Computed values

lithium uranium oxide (Li4UO5) (I4/m) (ion: H, by: interstitial, directions: 3) was studied in r²SCAN (on a learned potential's structures, which DFT didn't relax again where its forces were small, with any size correction from that potential's own relaxations), where its migration barrier for interstitial H in all three directions equals 0.36 eV.